{"compound": "CMn2", "space_group": "P-3m1", "method": "HSE06 hybrid DFT", "transverse speed of sound in a polycrystal [km/s]": 3.677, "elastic Debye temperature [K]": 543.7}
{"compound": "RaBe2AsP", "space_group": "Cmcm", "method": "DFT (PBEsol)", "transverse speed of sound in a polycrystal [km/s]": 2.787, "elastic Debye temperature [K]": 343.4}